We ran r2SCAN on MnPd3Cu (C2/c, monoclinic) and found that its states at the Fermi level is 0.35 per eV per atom.
We ran r2SCAN on ScZrSb (I4/mmm) and found that its states at the Fermi level is 1.08 per eV per atom.